Simulation summary

tetragonal InBi intermetallic (P4/nmm) by PBEsol → unit cell volume 116.8 Å³, number of formula units Z 2
monoclinic CLa$_{2}$Mn$_{2}$Si$_{2}$ (C2/m) by PET-OMat-S (machine-learned potential) → unit cell volume 254.7 Å³, number of atoms in the cell 14
monoclinic gold aluminum gallium selenide Au$_{3}$Al$_{2}$GaSe$_{6}$ (Cm) by PET-OMat-S (machine-learned potential) → unit cell volume (24 atoms) 639.1 Å³
trigonal Ba$_{7}$LaO$_{48}$Ta$_{15}$Tc (P3) by PBE0 → unit cell volume 1108 Å³, number of formula units Z 1
orthorhombic O$_{4}$SiSn (Pmma) by r2SCAN → unit cell volume (12 atoms) 265.1 Å³, volume per atom 22.09 Å³
Ga2SbP (Pmc21) by PET-OMat-S (machine-learned potential) → unit cell volume 201.2 Å³, number of atoms in the cell 8
Pd by AM05 → unit cell volume (4 atoms) 58.00 Å³, volume per atom 14.50 Å³
cubic copper manganese iron oxide CuMnFe$_{4}$O$_{8}$ (F-43m) by r²SCAN+U → unit cell volume 609.3 Å³, number of atoms in the cell 56